Simulation summary

formula & space group & case & functional & result \\
\hline
Hg in 400 nm of Ga17In19N36, doped to 1e18 cm⁻³ & - & - & HSE06 with charge correction, band edges from PBE+U corrected to HSE06 & energy level above the valence-band maximum (VBM) 0.7422 eV \\
pseudobrookite-type Ti2FeO5 & - & - & PBE & formation enthalpy -2.52 eV/atom \\
AlBP2 & P3m1 & - & PBEsol & V/N 15.8 A^3/atom \\
ordered Ge0.5Si0.5O2 & Cmmm & Si_Ge×, 24-atom cell & PBE0@PBE & calculated width of the largest electronic gap close to E_F 5.480 eV; calculated E_gap (HOMO-LUMO) 5.480 eV \\